formula	space group	method	result
CsCl-type cesium auride	-	DFT (PBE)	unit cell volume (Z = 1) 83.55 Å³
LiAlTe2	I-42d	DFT (LDA)	unit cell volume (Z = 4) 455.8 Å³; volume per atom 28.49 Å³